Computed values

| crystal | space group | theory | remark | result |
|---|---|---|---|---|
| Ba₃Sr₃As₄P₂ | P6̄2m | r²SCAN+rVV10 and r²SCAN | signs depend on the cell's orientation | piezoelectric stress coefficient e11 -0.14 C/m² |
| LaRhTe | F4̄3m | r²SCAN+rVV10 and r²SCAN | signs depend on the cell's orientation | piezoelectric stress coefficient e14 0.15 C/m² |
| Zn₃BeS₄ | P4̄3m | r²SCAN | signs depend on the cell's orientation | piezoelectric stress coefficient e14 0.06 C/m² |